First-principles data

| formula | symmetry | theory | result |
|---|---|---|---|
| CuAl2 | Cmcm | DFT (LDA) | electronic density of states near the Fermi level (within about 0.2 eV) 0.333 states/eV per atom |
| HfNb$_{3}$Ge | I4/mmm | DFT (r2SCAN) | magnetization M 0.0 μB/atom |